r2SCAN+rVV10 gives Fm-3m NiSi2(111) on Fm-3m Xe(111) (remark: this method failed a lab check: work of separation) a work of separation of 0.182 J/m^2. r2SCAN+rVV10 predicts that cubic Fe (110)/cubic RuSi (110) (remark: this method failed a lab check: work of separation) has a work of separation of 4.52 J/m^2. r2SCAN+rVV10 predicts that I41/amd TiO2(112) on I4/mcm AgAuF4(100) has a work of separation of 0.612 J/m^2, a closest atomic contact across the interface of 2.15 Å and an interfacial dipole of 0.756 eV. r2SCAN+rVV10 gives hexagonal YInO3 (10-10)/hexagonal YCuO2 (11-22) a work of separation of 1.93 J/m^2, a closest atomic contact across the interface of 2.12 Å and an interfacial dipole of -1.27 eV. r2SCAN+rVV10 gives orthorhombic BaTiO3 (100)/cubic BaSnO3 (110), lattice match 3 a work of separation of 1.35 J/m^2, a closest atomic contact across the interface of 1.94 Å and an interfacial dipole of 0.331 eV. r2SCAN+rVV10 gives rhombohedral Sr3V2O8 (01-12)/tetragonal Si3Ge (112) [diamond structure (110)] a work of separation of 1.33 J/m^2, a closest atomic contact across the interface of 1.74 Å and an interfacial dipole of -2.07 eV. r2SCAN+rVV10 predicts that rhombohedral MgTiO3 (0001)/rhombohedral Sb2Te2Se (0001) has a work of separation of 0.41 J/m^2, a closest atomic contact across the interface of 3.05 Å and an interfacial dipole of -0.15 eV. r2SCAN+rVV10 gives C2/m As2Te3(100) on P4/nmm LaCuOS(001) a work of separation of 0.61 J/m^2, a closest atomic contact across the interface of 2.63 Å and an interfacial dipole of -0.18 eV. r2SCAN+rVV10 predicts that hexagonal GaS (0001)/hexagonal InN (0001)A has a work of separation of 0.51 J/m^2 and a closest atomic contact across the interface of 1.63 Å. r2SCAN+rVV10 gives P4/nmm HfSiS(001) on I4/mmm TiAl3(001) a work of separation of 1.62 J/m^2, a closest atomic contact across the interface of 2.33 Å and a contact potential difference (CPD) of 0.343 eV. r2SCAN+rVV10 gives cubic Mo (110)/monoclinic LiTa3O8 (110), lattice match 2 (remark: this method failed a lab check: work of separation) a work of separation of 1.95 J/m^2. r2SCAN+rVV10 predicts that P63/mmc Na3Sb(0001) on R-3m RbLaO2(10-14) has a work of separation of 0.497 J/m^2, a closest atomic contact across the interface of 2.23 Å and an interfacial dipole of 0.743 eV. r2SCAN+rVV10 gives P63/mmc InSe(0001) on Pnma BaI2(001) a work of separation of 0.206 J/m^2, a closest atomic contact across the interface of 3.60 Å and an interfacial dipole of -0.159 eV. r2SCAN+rVV10 predicts that cubic ThRh3 (110)/tetragonal NbP (101) has a work of separation of 4.57 J/m^2, a closest atomic contact across the interface of 2.19 Å and a contact potential difference (CPD) of -1.23 eV. r2SCAN+rVV10 gives hexagonal TaB2 (10-11)/hexagonal Mg (0001) a work of separation of 1.96 J/m^2, a closest atomic contact across the interface of 2.33 Å and a contact potential difference (CPD) of 0.60 eV. r2SCAN+rVV10 gives tetragonal BaNb4O6 (001)/rhombohedral Bi2Se3 (0001) (remark: this method failed a lab check: work of separation) a work of separation of 0.74 J/m^2. r2SCAN+rVV10 gives Pm-3m VRh3(100) on P4/nmm SrTiN2(001) (remark: this method failed a lab check: work of separation) a work of separation of 2.09 J/m^2. r2SCAN+rVV10 gives hexagonal C (0001)/monoclinic Cu2GeSe3 (010) (remark: this method failed a lab check: work of separation) a work of separation of 0.24 J/m^2. r2SCAN+rVV10 predicts that hexagonal Ru (10-10)/orthorhombic Cu2MgSiSe4 (010) (remark: this method failed a lab check: work of separation) has a work of separation of 1.75 J/m^2. r2SCAN+rVV10 gives the TaSi2 (10−11)/Al (111) interface a work of separation of 2.52 J/m^2, a work of adhesion (capped at twice the metal surface energy) of 2.06 J/m^2, a contact angle θ of 0 degrees and a separation between the metal and substrate slabs of 1.73 Å. r2SCAN+rVV10 gives cubic YPd3 (111)/orthorhombic Ti2Se (010) a work of separation of 2.67 J/m^2, a closest atomic contact across the interface of 2.34 Å and a contact potential difference (CPD) of 0.40 eV. r2SCAN+rVV10 gives trigonal CaMg2Sb2 (0001)/tetragonal BaTiO3 (100) a work of separation of 1.36 J/m^2, a closest atomic contact across the interface of 2.05 Å and an interfacial dipole of -0.0400 eV. r2SCAN+rVV10 predicts that P21/m PbTi3O7(001) on F-43m ZnSe(111)A has a work of separation of 0.79 J/m^2, a closest atomic contact across the interface of 2.02 Å and an interfacial dipole of 0.04 eV. r2SCAN+rVV10 predicts that P42/mnm CoF2(100) on P41212 TeO2(100) has a work of separation of 0.310 J/m^2, a closest atomic contact across the interface of 2.11 Å and an interfacial dipole of 1.23 eV. r2SCAN+rVV10 predicts that trigonal BaSb2O6 (10-12)/orthorhombic Sc2S3 (001) has a work of separation of 1.02 J/m^2, a closest atomic contact across the interface of 1.89 Å and an interfacial dipole of 0.22 eV. r2SCAN+rVV10 gives P-3m1 PtSe2(0001) on P-4m2 InGaSb2(100) [zincblende (110)] (remark: this method failed a lab check: work of separation) a work of separation of 0.25 J/m^2. r2SCAN+rVV10 predicts that cubic Pd (111)/rhombohedral B13C2 (0001) has a work of separation of 4.60 J/m^2, a closest atomic contact across the interface of 2.05 Å and a contact potential difference (CPD) of -0.0225 eV. r2SCAN+rVV10 gives the HfSiO4 (101)/Tl (0001) interface (remark: this method failed a lab check: a work of adhesion's change between two substrates) a work of separation of 0.73 J/m^2, a work of adhesion (capped at twice the metal surface energy) of 0.73 J/m^2 and a contact angle θ of 56 degrees. r2SCAN+rVV10 gives orthorhombic Sb2S3 (100)/cubic Mg2Si (110), lattice match 2 a work of separation of 0.864 J/m^2, a closest atomic contact across the interface of 2.20 Å and an interfacial dipole of 0.933 eV. r2SCAN+rVV10 gives trigonal La2O3 (0001)/monoclinic Te2O5 (001) a work of separation of 1.15 J/m^2, a closest atomic contact across the interface of 1.92 Å and an interfacial dipole of -1.76 eV. r2SCAN+rVV10 predicts that SiO2 (110) (I-42d)/rhombohedral GaF3 (01-12), lattice match 2 has a work of separation of 2.21 J/m^2, a closest atomic contact across the interface of 1.64 Å and an interfacial dipole of -0.457 eV. r2SCAN+rVV10 predicts that orthorhombic NiGe (001)/cubic ScAs (100) has a work of separation of 1.30 J/m^2, a closest atomic contact across the interface of 2.47 Å and a contact potential difference (CPD) of 0.25 eV.